Task: estimate the DFT (r2SCAN) result for Sc2VRu5Si2 in P4/mbm.
Answer: net spin moment 0.00 μ_B/atom

Q: What does DFT (r2SCAN) give for ZrGeSb in P4/nmm, no. 129?
A: The V/N is 21.2 Å^3/atom.

Q: What does DFT (r2SCAN) give for NaBa4Sb3O12 in Im-3m (at 600 K)?
A: The upper cut-off frequency enclosing 50% of the integrated spectral thermal conductivity κ(ω) for 100 nm grains is 63 cm⁻¹ and the upper cut-off frequency enclosing 90% of the integrated spectral thermal conductivity κ(ω) for 100 nm grains is 273 cm⁻¹.

Q: What does HISS give for intermetallic Hf2RhPt3 in P4mm, no. 99?
A: The lowest q = 0 optical phonon frequency ν_opt (minus sign if imaginary) is 64.92 cm⁻¹.

Q: What does DFT (r2SCAN) give for intermetallic YPdGa in P-62m, no. 189?
A: The unscreened free-carrier plasma energy ħω_p is 4.18 eV, the minimum unscreened plasma energy over polarizations is 3.48 eV, the first (lowest) plasmon energy is 13.57 eV, the localized surface plasmon resonance quality factor −ε1/ε2 at 633 nm is 0.07, the solar-weighted absorptance of an optically thick sample is 43 % and the visible transmittance T_vis at a film thickness of 10 nm is 30 %.

Q: What does DFT (r2SCAN) give for ruthenium iridium phosphide (RuIrP) in F-43m, no. 216?
A: The calculated band gap is 0.00 eV.

Q: What does DFT (r2SCAN) give for intermetallic Ac2Ag2In in Cmmm, no. 65?
A: The occupation n_5s per In atom is 1.2, the centroid of the occupied In 5s PDOS (EF = 0) is -5.35 eV, the occupation n_5p per In atom is 2.2 and the centroid of the occupied In 5p PDOS (EF = 0) is -1.65 eV.

Q: What does DFT (r2SCAN) give for intermetallic HfTiMnAu in P4mm, no. 99 (fixed HfTiMnNi cell)?
A: The lowest q = 0 optical phonon frequency ν_opt (minus sign if imaginary) is 124.3 cm⁻¹.

Task: estimate the DFT (r2SCAN) result for intermetallic MgTiCo2 in P4/mmm, no. 123.
Answer: minimum Ti–Co interatomic distance 2.52 Å and minimum Mg–Co interatomic distance 2.69 Å

Q: What does hybrid DFT (HSE06) give for the point defect V_Ga^0 in intermetallic Zr10Ga3Bi3 in P-62m, no. 189 (32-atom cell, chemical potentials of the pure elements) (remark: doubtful: it includes the strain energy of another functional's geometry)?
A: The energy of formation is 4.10 eV.

Task: estimate the DFT (r2SCAN) result for intermetallic La3Ni3Cu in Cmcm, no. 63.
Answer: small-sphere absorption in water over the 400–700 nm range 14 μm²/μm³ and small-sphere absorption in water over the 700–1350 nm range 4.5 μm²/μm³

Q: What does DFT (PBEsol) give for the point defect V_Ga^0 (site 5 of 5) in indium gallium aluminum antimonide (InGa5AlSb7) in Cm, no. 8 (42 atoms per supercell)?
A: The mean outward NN displacement Δr around the defect is -0.334 Å and the largest displacement magnitude among host-lattice atoms is 0.389 Å.

Task: estimate the MACE-MPA-0 (machine-learned potential) result for intermetallic TiRh3 in P63/mmc, no. 194.
Answer: E_f -0.61 eV atom⁻¹

Task: estimate the r2SCAN+rVV10 result for potassium thallium beryllium iodide (KTlBeI4) in P21/m, no. 11.
Answer: Vzz(K) -1.00 ×10²¹ V/m², K quadrupolar asymmetry parameter ηQ 0.59, size of the K NMR quadrupolar coupling CQ 1.45 MHz, max. NQR freq. (K) 0.767 MHz, Vzz(Tl) -3.03 ×10²¹ V/m² and Tl quadrupolar asymmetry parameter ηQ 0.32

Task: estimate the DFT (r2SCAN) result for rubidium sodium calcium fluoride (Rb3NaCa2F9) in P-3m1, no. 164.
Answer: net magnetization 0.044 T and spin polarisation at the Fermi level -100 %

Task: estimate the r2SCAN and r2SCAN+rVV10 result for silver zinc gallium telluride (AgZnGaTe3) in Cm, no. 8.
Answer: ε_inf 9.46, ionic permittivity 2.30, n 3.08, birefringence Δn 0.030, sub-bandgap reflectance 0.259 and electronic part of the polarisability (αel) 31.2 Å³ per formula unit